When LaZn2 (space group Imma) is calculated with r2SCAN, the plasma frequency along the a axis is 3.8 eV, the ħω_p,b is 3.7 eV and the c-axis plasma frequency is 3.6 eV.

We ran PBEsol with spin–orbit coupling on Hf2Al (space group I4/mcm) and found that its ħω_p is 3.5 eV, its Fermi velocity vF (rms) is 0.32 ×10⁶ m/s, its density of states at the Fermi level for both spins is 0.91 per eV per atom, its total e–ph coupling constant is 0.55, its transport electron-phonon coupling constant is 0.58 and its phonon energy ħω where cumulative λtr(ω) reaches λtr/2 is 10 meV.

We ran PBEsol with spin–orbit coupling on tetragonal Ir8Ni (space group I4/mmm) and found that its plasma frequency along the a axis is 5.2 eV and its c-axis plasma frequency is 5.5 eV.

We ran PBEsol with spin–orbit coupling on TiTaC2 (space group P4/mmm) and found that its ħω_p is 6.2 eV, its Fermi velocity vF (rms) is 0.73 ×10⁶ m/s, its density of states at the Fermi level for both spins is 0.29 per eV per atom, its total e–ph coupling constant is 0.48, its transport electron-phonon coupling constant is 0.60 and its phonon energy ħω where cumulative λtr(ω) reaches λtr/2 is 34 meV.

We ran PBEsol with spin–orbit coupling on Rh3Zn2Sn (space group P-3m1) and found that its plasma frequency along the a axis is 4.7 eV and its c-axis plasma frequency is 4.0 eV.

We ran r2SCAN on rhombohedral La8As4PS3 (space group R-3m) and found that its plasma frequency along the a axis is 3.8 eV and its c-axis plasma frequency is 3.9 eV.

We ran PBEsol with spin–orbit coupling on tetragonal NiLa2Sb4 (space group P-4m2) and found that its plasma frequency along the a axis is 4.0 eV and its c-axis plasma frequency is 1.3 eV.

We ran r2SCAN on CaBe2Ge2-type Ni2SmAs2 and found that its ħω_p is 4.0 eV, its Fermi velocity vF (rms) is 0.55 ×10⁶ m/s, its density of states at the Fermi level for both spins is 0.33 per eV per atom, its total e–ph coupling constant is 0.48, its transport electron-phonon coupling constant is 0.47 and its phonon energy ħω where cumulative λtr(ω) reaches λtr/2 is 10 meV.